Simulation summary

GGA-PBEsol run on Ag2BaFeV2O8 in P-3m1 (remark: another spin order may be lower) finished: magnetic moment = 4.00 μB per formula unit
r²SCAN run on NbNi5Pd3 in Imm2 (remark: another spin order may be lower) finished: total magnetic moment = 2.21 μB/formula unit
LDA run on MoVSeTe3 in P3m1 (remark: another spin order may be lower) finished: net magnetic moment = 0.79 μB/formula unit
r²SCAN run on Heusler Cu2TiAl finished: total spin moment = 0.00 μB per formula unit
GGA-PBE run on YTiSi in P4/nmm finished: magnetic moment per formula unit = 0.13 μB
HSEsol run on Co2PtNi8 in C2/m finished: total spin moment = 10.7 μB/formula unit
r²SCAN run on Ti2Pt9Sn in P-3m1 finished: magnetic moment = 0.00 μB/formula unit
r²SCAN run on Cr6Pt in P4/mmm finished: magnetic moment = 0.55 μB/formula unit
GGA-PBE run on FeNi in Pm-3m finished: total spin moment = 3.43 μB per formula unit
r²SCAN run on lithium molybdate in I4/mmm finished: total spin moment = 0.00 μB per formula unit
r²SCAN+rVV10 run on Hf5IrBi2 in I4/mcm finished: total magnetic moment = 0.00 μB per formula unit
r²SCAN run on CsNa4Au3F12 in Im-3 finished: magnetic moment per formula unit = 2.0 μB